Simulation summary

Calculations on F-43m TbNiSb(110) on Pm-3m SrTiO3(110) with r²SCAN+rVV10 with HSE06 band edges (remark: 4f levels left out) yield a VBO (TbNiSb − SrTiO3) of 3.13 eV and a CBO (TbNiSb − SrTiO3) of 0.243 eV.